When Li$_{4}$Sr$_{4}$Ga$_{3}$AlN$_{8}$ (P1) is calculated with an estimate of Ce³⁺'s light (r2SCAN+U ΔSCF and a learned potential's force constants), the estimated ΔE$_{Stokes}$(Ce³⁺) is 0.23 eV and the predicted full width at half maximum of each of the two Ce³⁺ emission sub-bands at 300 K is 203 meV.